r2SCAN+rVV10 predicts that C24H24O2S6 (space group P-1, No. 2) has an electrons per atom (filled shells, C 2p) of 2.7, a band centre from the valence band top (filled shells, C 2p) of -6.00 eV, an electrons per atom (filled shells, H 1s) of 0.7, a band centre from the valence band top (filled shells, H 1s) of -6.34 eV, an electrons per atom (filled shells, O 2p) of 4.6 and a band centre from the valence band top (filled shells, O 2p) of -4.95 eV.